With r2SCAN shifted to the HSE06 gap + spin-orbit coupling, we obtain for BiMg2O2(PO4) [Pnma] a long-wavelength index of refraction of 1.85, an electronic part of the relative permittivity (ε_el) of 3.42, a n at 589 nm of 1.89, a long-wavelength Δn of 0.083, an optical birefringence at 589 nm of 0.097 and an Abbe number V_d of 33.

With r2SCAN shifted to the HSE06 gap, we obtain for γ-manganous sulfide [P63mc] a long-wavelength index of refraction of 2.26, an electronic part of the relative permittivity (ε_el) of 5.11, a n at 589 nm of 2.36, a long-wavelength Δn of 0.026, an optical birefringence at 589 nm of 0.033 and an Abbe number V_d of 17. Measurements on it find a refractive index of 2.45 (wurtzite, at 589 nm, average over directions) and an electronic permittivity of 6 (γ).

Calculations on K2MgHfSe4 [P2/m] with r2SCAN+rVV10 shifted to the HSE06 gap yield a long-wavelength index of refraction of 2.43, an electronic part of the relative permittivity (ε_el) of 5.93, a n at 589 nm of 2.54, a long-wavelength Δn of 0.221, an optical birefringence at 589 nm of 0.276 and a direct absorption onset at α = 1 μm⁻¹ of 1.83 eV.

With r2SCAN+U shifted to the HSE06 gap, we obtain for thulium nickelate (TmNiO3) [P21/c] a long-wavelength index of refraction of 3.19, an electronic part of the relative permittivity (ε_el) of 10.1, a n at 589 nm of 2.58, a long-wavelength Δn of 0.176, an optical birefringence at 589 nm of 0.252 and a direct absorption onset at α = 1 μm⁻¹ of 1.39 eV.

Calculations on Ba4MnTaO8 [Cmmm] with r2SCAN+U shifted to the HSE06 gap yield a long-wavelength index of refraction of 2.02, an electronic part of the relative permittivity (ε_el) of 4.09, a n at 589 nm of 2.08, a long-wavelength Δn of 0.070, an optical birefringence at 589 nm of 0.071 and an Abbe number V_d of 23.

With r2SCAN shifted to the HSE06 gap, we obtain for K9Y3Si12O32F2 [P-1] a long-wavelength index of refraction of 1.55, an electronic part of the relative permittivity (ε_el) of 2.40, a n at 589 nm of 1.56, a long-wavelength Δn of 0.011, an optical birefringence at 589 nm of 0.011 and an Abbe number V_d of 72.

With r2SCAN shifted to the HSE06 gap, we obtain for zavaritskite (bismuthyl fluoride) a long-wavelength index of refraction of 2.12, an electronic part of the relative permittivity (ε_el) of 4.50, a n at 589 nm of 2.18, a long-wavelength Δn of 0.085, an optical birefringence at 589 nm of 0.096 and an Abbe number V_d of 27. As measured, it has a refractive index of 2.213 (zavaritskite, at 589 nm).

Calculations on C14H14O5 [P-1] with r2SCAN+rVV10 shifted to the HSE06 gap yield a long-wavelength index of refraction of 1.83, an electronic part of the relative permittivity (ε_el) of 3.36, a n at 589 nm of 1.99, a long-wavelength Δn of 0.581, an optical birefringence at 589 nm of 0.899 and a direct absorption onset at α = 1 μm⁻¹ of 2.85 eV.

Calculations on RbIF8 [P4/nmm] with r2SCAN shifted to the HSE06 gap yield a long-wavelength index of refraction of 1.51, an electronic part of the relative permittivity (ε_el) of 2.28, a n at 589 nm of 1.52, a long-wavelength Δn of 0.039, an optical birefringence at 589 nm of 0.042 and an Abbe number V_d of 48.

Calculations on Rb2CuHCl6 [I4/mmm] with r2SCAN+rVV10 shifted to the HSE06 gap yield a long-wavelength index of refraction of 2.09, an electronic part of the relative permittivity (ε_el) of 4.36, a n at 589 nm of 3.00, a long-wavelength Δn of 0.422, an optical birefringence at 589 nm of 1.358 and a direct absorption onset at α = 1 μm⁻¹ of 1.93 eV.

Calculations on CaMgSn [P4/nmm] with r2SCAN shifted to the HSE06 gap yield a long-wavelength index of refraction of 4.14, an electronic part of the relative permittivity (ε_el) of 17.1, a n at 589 nm of 5.64, a long-wavelength Δn of 0.162, an optical birefringence at 589 nm of 1.413 and a direct absorption onset at α = 1 μm⁻¹ of 0.51 eV.

With r2SCAN+U shifted to the HSE06 gap, we obtain for Ag3CoF6 [P21/c] a long-wavelength index of refraction of 1.85, an electronic part of the relative permittivity (ε_el) of 3.43, a n at 589 nm of 2.01, a long-wavelength Δn of 0.092, an optical birefringence at 589 nm of 0.138 and a direct absorption onset at α = 1 μm⁻¹ of 2.56 eV.